Computed values

At the HSE level, tetragonal Ga2AuNiTe4 (#82) shows a max. abs. magnetic moment per Ni atom (within atomic spheres) of 0.90 μ_B.

At the HSE level, an antimony dopant on an iron site (SbFe) in L12 Pd3Fe (#221) (x_Sb = 11.1%) shows a near-Fermi-level density of states (DOS, window half-width ≈ 0.4 eV) of 0.374 states/eV per atom, a near-E_F spin polarization of -32.22 %, a cell spin magnetic moment of 36.1 μ_B and a largest on-site spin moment of 3.863 μ_B.

At the r²SCAN level, orthorhombic Ag2SO4 (Fddd) shows a S–O nearest-neighbor distance of 1.49 Å and an Ag–O nearest-neighbor distance of 2.36 Å.

According to r²SCAN, tetragonal GaAg2BTe4(103) surface (#82) has a γ_surf of 0.4 J/m^2.

According to G0W0 from HSE06 with spin-orbit coupling, trigonal Ge2Sb2Te5 has an E_inv (G0W0, negative for inverted bands) of -0.64 eV and a G0W0 class margin of 0.64 eV.

At the SCAN+rVV10 level, rhombohedral HfZrN2 (#166) shows a computed energy band gap of 0.0 eV.

At the r²SCAN level, cubic PtCeBa2O6 (#225) (T/K = 600) shows a phononic part of the thermal conductivity of 2.8 W/(m K), a lattice contribution to thermal conductivity in the isotopically pure limit of 2.8 W/(m K), a lattice thermal conductivity κ_L for 100 nm grains of 2.4 W/(m K), a lattice thermal diffusivity α_L of 1.1 mm²/s, a C_V of 2.61 MJ/(m³ K) and a heat-capacity-weighted relative anharmonic linewidth (% of phonon frequency) of 4.5.

At the G0W0 from r²SCAN level, rhombohedral SnZrO3 (#148) (start: r²SCAN, carriers: holes) shows a G₀W₀ quasiparticle hole mass in the direction of smallest mass of 0.54 m0, a G0W0 hole effective mass along the heaviest direction of 0.57 m0, an assured m*_DOS,h (G₀W₀) of 0.55 m0, a hole Fermi-surface complexity factor from one-shot GW of 1.0 and an assured p-type complexity factor calculated with G0W0 of 1.0.